{"compound": "LuCoIrGe₂", "space_group": "#119", "method": "DFT-r2SCAN", "lowest zone-center optical phonon frequency (negative if imaginary) [cm-1]": 92.22}
{"compound": "A15 V₃Pd", "system": "V 2p level, reference: vanadium, in space group 229", "method": "DFT-r2SCAN", "core-electron binding energy (CEBE) measured from the Fermi level [eV]": 512.43, "binding energy shift ΔE_B [eV]": 0.33, "initial-state contribution to the binding energy shift [eV]": 0.39, "final-state relaxation component of ΔBE [eV]": -0.05}
{"compound": "Ni₆AlGe", "space_group": "#123", "method": "r2SCAN+DMFT at 600 K with a fixed double counting, paramagnetic", "calculated paramagnetic-phase band gap from dynamical mean-field theory [eV]": 0.0, "maximum persistent local magnetic moment along one axis in the paramagnetic state (DMFT) [μ_B]": 0.14}
{"compound": "Li₂PbZrF₈", "space_group": "#82", "method": "r2SCAN shifted to the HSE06 gap", "n(0)": 1.61, "high-frequency dielectric constant": 2.59, "n(589 nm)": 1.62, "birefringence Δn at long wavelengths": 0.014, "refractive-index anisotropy at 589 nm": 0.014, "Abbe value": 56}
{"compound": "K₂NaI₃ (1 0 0) surface", "space_group": "#71", "system": "4.8 Å film", "method": "PBEsol+D3(BJ)", "surface ionisation energy [eV]": 5.80}
{"compound": "In₂CrCl₄", "space_group": "#139", "method": "r2SCAN+U+rVV10", "spin polarization P of the electric current [%]": 100}
{"compound": "Sr2RuAlO6", "space_group": "Fm-3m", "system": "+0.5% biaxial strain in the (001) plane", "method": "DFT (LDA)", "remark": "not the ground state", "calculated bandgap [eV]": 0.00}
{"compound": "Cs2SnI4Br2", "space_group": "C2/m", "method": "r2SCAN+rVV10", "remark": "has imaginary modes", "ω_max [cm-1]": 213, "highest LO phonon frequency at Γ [cm-1]": 213}
{"compound": "Sb₂Ga₂SSe₅", "space_group": "#164", "method": "rev-vdW-DF2", "density of states within about 0.2 eV of the Fermi energy [states/eV per atom]": 0.179}
{"compound": "non-crystalline Hf-La-Ti-O (cation ratio Hf:La:Ti = 37:37:26)", "method": "r2SCAN+rVV10", "remark": "a learned potential made the glass", "gravimetric density [g cm⁻³]": 6.837, "Young's modulus of elasticity [GPa]": 109.423, "average number of nearest neighbors per cation": 6.507, "average bond length [Å]": 2.247, "per-atom formation energy [eV per atom]": -3.668}
{"compound": "Sr2VN3", "space_group": "C2/c", "system": "at 600 K", "method": "DFT-r2SCAN", "κ_ph ∥ a [W m⁻¹ K⁻¹]": 1.5, "LTC along the b-axis [W m⁻¹ K⁻¹]": 0.95, "lattice part of the thermal conductivity along c [W m⁻¹ K⁻¹]": 1.1}
{"compound": "Mg₂ZnMoN₄ (1 0 1) surface", "space_group": "#121", "system": "terminated by a half-occupied layer of Zn over N, from the bulk band edges", "method": "DFT-r2SCAN", "E_vac − E_CBM [eV]": 3.08}
{"compound": "La₂Ag₃Ga", "space_group": "#44", "method": "DFT-r2SCAN", "principal EFG component V_zz at the Ga site [×10²¹ V/m²]": 8.78, "η of the EFG at Ga": 0.50, "absolute value of the nuclear quadrupole coupling constant of gallium [MHz]": 36.3, "highest ν_NQR(Ga) [MHz]": 18.9}
{"compound": "TaMo₂O₆", "space_group": "#102", "method": "GW (G0W0 from r2SCAN)", "Z(VBM)": 0.67, "renormalisation factor Z at the conduction-band minimum": 0.68}
{"compound": "HfAu5Al", "space_group": "P4/mmm", "method": "DFT-PBEsol", "B_0 [GPa]": 149}
{"compound": "LaAsS", "space_group": "#62", "system": "holes", "method": "HSE06 + spin-orbit coupling", "S (600 K, doping 1e+18 cm⁻³) [μV/K]": -12, "S (600 K, doping 1e+19 cm⁻³) [μV/K]": 91, "S (600 K, doping 1e+20 cm⁻³) [μV/K]": 62}
{"compound": "YPt₃P", "space_group": "#107", "method": "DFT-PBEsol", "E_f [eV per atom]": -1.05}
{"compound": "Cu₂ZnGeTe₂S₂", "space_group": "#5", "method": "DFT-r2SCAN", "elastic constant C11 [GPa]": 107, "elastic constant C12 [GPa]": 54.1, "elastic constant C13 [GPa]": 40.0, "elastic constant C22 [GPa]": 91.4, "elastic constant C23 [GPa]": 52.4, "elastic constant C33 [GPa]": 105}
{"compound": "NaScVF₆", "space_group": "#102", "method": "r2SCAN+U shifted to the HSE06 gap", "n(0)": 1.49, "high-frequency dielectric constant": 2.21, "n(589 nm)": 1.50, "birefringence Δn at long wavelengths": 0.016, "refractive-index anisotropy at 589 nm": 0.013, "Abbe value": 38}
{"compound": "Ba₄LaBi₃O₁₂", "space_group": "#229", "method": "DFT-r2SCAN", "imaginary dielectric function ε_2 (interband only) at 3 eV": 2.7, "imaginary dielectric function ε_2 (interband only) at 5 eV": 2.1}
{"compound": "K₃Dy₂YO₆", "space_group": "#12", "method": "DFT-r2SCAN", "a-axis hole effective mass [m_e]": 1.7, "b-axis hole mass m_h,b [m_e]": 1.8, "hole effective mass m_h* normal to the (001) plane [m_e]": 7.5}
{"compound": "CdGaSbSe", "space_group": "#160", "method": "r2SCAN+rVV10", "first-order pressure coefficient of the electronic gap [meV/GPa]": 78.3, "calculated dE_g/d ln V [eV]": -4.26, "calculated V(∂E_g^dir/∂V) [eV]": -4.26, "bulk modulus of elasticity [GPa]": 54.4}
{"compound": "Rb3Tl3As2", "space_group": "Cmcm", "method": "r2SCAN+rVV10", "centre of gravity of the occupied As 4s states with respect to the Fermi energy [eV]": -9.98, "number of electrons in occupied 4p states per As atom": 3.9, "centre of gravity of the occupied As 4p states with respect to the Fermi energy [eV]": -1.82}
{"compound": "cubic ScNiSb(110) grown on orthorhombic GeS(001)", "method": "r2SCAN+rVV10", "work of separation (WoS) [J/m^2]": 1.33, "shortest film–substrate distance [Å]": 2.21, "interface dipole (ID) [eV]": -0.64}
{"compound": "YRu₃Si₂ (112̄1) surface", "space_group": "#191", "system": "terminated by a half-occupied layer of Ru over YRu₂Si₂", "method": "DFT-r2SCAN", "tensile surface stress τ averaged over in-plane directions [N/m]": 2.5}
{"compound": "Zr₆O (101̄0) surface", "space_group": "#162", "system": "terminated by 2 Zr over Zr₂O", "method": "DFT-r2SCAN", "surface energy per unit area [J/m^2]": 1.84}
{"compound": "YMgAlSe₄", "space_group": "#74", "system": "scandium replacing magnesium (ScMg), in the growth that favours it most", "method": "r2SCAN+rVV10 with HSE06 band edges", "remark": "Its formation energy is below zero at every Fermi level, so either the crystal takes up this defect in bulk, or a competing phase that would limit it isn't listed", "formation energy for E_F in the middle of the band gap [eV]": -0.99}
{"compound": "B₂Al₄AsSb₅", "space_group": "#156", "system": "+4.5% shear strain between [0001] and [1-100]", "method": "PET-OMAD-S (machine-learned potential)", "lowest zone-center optical phonon frequency (negative if imaginary) [cm-1]": 32.26}
{"compound": "AgZnCr₄Se₈", "space_group": "#216", "method": "DFT-r2SCAN", "elastic constant C11 [GPa]": 99.5, "elastic constant C12 [GPa]": 62.1, "elastic constant C44 [GPa]": 23.9}
{"compound": "ZrTa₂NbB₄", "space_group": "#25", "method": "DFT-r2SCAN", "Zr 4d PDOS at E_F (states/eV/Zr atom)": 0.33, "Ta 5d PDOS at E_F (states/eV/Ta atom)": 0.37, "Nb 4d PDOS at E_F (states/eV/Nb atom)": 0.46, "B 2p PDOS at E_F (states/eV/B atom)": 0.047}
{"compound": "hexagonal ZnS(101̄0) grown on tetragonal BaTiO₃(100)", "method": "r2SCAN+rVV10", "work of separation (WoS) [J/m^2]": 0.858, "shortest film–substrate distance [Å]": 1.90, "interface dipole (ID) [eV]": 2.41}
{"compound": "Ca₃BeO (1 1 0) surface", "space_group": "#221", "method": "DFT-r2SCAN", "surface energy per unit area [J/m^2]": 0.74}